DFT results

With r2SCAN, we obtain for trigonal La$_{2}$Au$_{4}$SnBi (P$\bar{3}$m1) a unscreened plasma energy of free electrons of 3.47 eV, a least unscreened plasma energy over polarisations of 2.86 eV, a lowest plasmon of 12.14 eV, a plasmonic quality −ε1/ε2 at 633 nm of 0.24, a sunlight absorbed by an opaque piece of 43 % and a daylight through a 10 nm film of 30 %. Calculations on hexagonal SrGaSn (P6$_{3}$/mmc) with r2SCAN yield a unscreened plasma energy of free electrons of 1.92 eV, a least unscreened plasma energy over polarisations of 1.62 eV, a lowest plasmon of 12.11 eV, a sunlight absorbed by an opaque piece of 47 %, a daylight through a 10 nm film of 17 % and a width of hyperbolic range of 0.00 eV. Calculations on tetragonal ordered Ag$_{3}$In$_{0.2}$Al$_{0.8}$ (P4/mmm) with r2SCAN yield a unscreened plasma energy of free electrons of 7.96 eV, a least unscreened plasma energy over polarisations of 7.69 eV, a plasmonic quality −ε1/ε2 at 633 nm of 1.4, a sunlight absorbed by an opaque piece of 19 %, a daylight through a 10 nm film of 36 % and a width of hyperbolic range of 0.00 eV. Calculations on tetragonal Ti$_{8}$FeAg$_{3}$ (P4/mmm) with r2SCAN yield a unscreened plasma energy of free electrons of 2.98 eV, a least unscreened plasma energy over polarisations of 1.91 eV, a lowest plasmon of 11.44 eV, a plasmonic quality −ε1/ε2 at 633 nm of 0.00, a sunlight absorbed by an opaque piece of 40 % and a daylight through a 10 nm film of 16 %. With r2SCAN, we obtain for orthorhombic Mg$_{14}$NiGa (Amm2) a unscreened plasma energy of free electrons of 4.95 eV, a least unscreened plasma energy over polarisations of 4.86 eV, a lowest plasmon of 11.47 eV, a plasmonic quality −ε1/ε2 at 633 nm of 1.7, a sunlight absorbed by an opaque piece of 17 % and a daylight through a 10 nm film of 18 %. Calculations on tetragonal Y$_{2}$PdIn$_{8}$ (P4/mmm) with r2SCAN yield a unscreened plasma energy of free electrons of 5.06 eV, a least unscreened plasma energy over polarisations of 3.71 eV, a lowest plasmon of 11.93 eV, a plasmonic quality −ε1/ε2 at 633 nm of 0.37, a sunlight absorbed by an opaque piece of 31 % and a daylight through a 10 nm film of 16 %. With r2SCAN, we obtain for BaBiO3 (C2/m) a unscreened plasma energy of free electrons of 2.31 eV, a least unscreened plasma energy over polarisations of 0.17 eV, a lowest plasmon of 1.49 eV, an interband onset of 0.66 eV, a width of clear window above plasmon of 0.00 eV and a sunlight absorbed by an opaque piece of 74 %. Calculations on tetragonal HfNbZn$_{6}$ (P4/mmm) with r2SCAN yield a unscreened plasma energy of free electrons of 4.21 eV, a least unscreened plasma energy over polarisations of 3.83 eV, a lowest plasmon of 14.88 eV, a plasmonic quality −ε1/ε2 at 633 nm of 0.02, a sunlight absorbed by an opaque piece of 47 % and a daylight through a 10 nm film of 37 %. With r2SCAN, we obtain for hexagonal La$_{6}$IrGe$_{2}$ (P$\bar{6}$2m) a unscreened plasma energy of free electrons of 2.34 eV, a lowest plasmon of 11.68 eV, a plasmonic quality −ε1/ε2 at 633 nm of 0.09, a sunlight absorbed by an opaque piece of 43 %, a daylight through a 10 nm film of 29 % and a width of hyperbolic range of 0.00 eV. With r2SCAN, we obtain for hexagonal CaPt$_{2}$Zn$_{3}$ (P6/mmm) a unscreened plasma energy of free electrons of 6.32 eV, a least unscreened plasma energy over polarisations of 4.87 eV, a lowest plasmon of 11.83 eV, a plasmonic quality −ε1/ε2 at 633 nm of 1.8, a sunlight absorbed by an opaque piece of 32 % and a daylight through a 10 nm film of 51 %. With r2SCAN, we obtain for Hf3RhZn2 (P4/mmm) a unscreened plasma energy of free electrons of 3.49 eV, a least unscreened plasma energy over polarisations of 2.82 eV, a lowest plasmon of 15.65 eV, a plasmonic quality −ε1/ε2 at 633 nm of 0.18, a sunlight absorbed by an opaque piece of 42 % and a daylight through a 10 nm film of 22 %. Calculations on Sc2RhAu (P4/mmm) with r2SCAN yield a unscreened plasma energy of free electrons of 6.06 eV, a least unscreened plasma energy over polarisations of 5.67 eV, a lowest plasmon of 11.43 eV, a plasmonic quality −ε1/ε2 at 633 nm of 0.55, a sunlight absorbed by an opaque piece of 40 % and a daylight through a 10 nm film of 54 %. With r2SCAN, we obtain for orthorhombic Y$_{6}$RhCu$_{5}$ (Cmmm) a unscreened plasma energy of free electrons of 4.32 eV, a least unscreened plasma energy over polarisations of 4.23 eV, a lowest plasmon of 12.05 eV, a plasmonic quality −ε1/ε2 at 633 nm of 0.49, a sunlight absorbed by an opaque piece of 39 % and a daylight through a 10 nm film of 49 %. Calculations on BaNiIrSi2 (I-4m2) with r2SCAN yield a unscreened plasma energy of free electrons of 3.59 eV, a least unscreened plasma energy over polarisations of 2.10 eV, a lowest plasmon of 12.00 eV, a plasmonic quality −ε1/ε2 at 633 nm of 0.31, a sunlight absorbed by an opaque piece of 46 % and a daylight through a 10 nm film of 39 %. Calculations on Zr4RhSi (P4/mcc) with r2SCAN yield a unscreened plasma energy of free electrons of 2.65 eV, a least unscreened plasma energy over polarisations of 2.25 eV, a lowest plasmon of 15.78 eV, a plasmonic quality −ε1/ε2 at 633 nm of 0.16, a sunlight absorbed by an opaque piece of 40 % and a daylight through a 10 nm film of 23 %. With r2SCAN, we obtain for orthorhombic ScZr$_{6}$Co$_{2}$ (Immm) a unscreened plasma energy of free electrons of 1.74 eV, a lowest plasmon of 16.12 eV, a plasmonic quality −ε1/ε2 at 633 nm of 0.09, a sunlight absorbed by an opaque piece of 39 %, a daylight through a 10 nm film of 20 % and a width of hyperbolic range of 0.00 eV.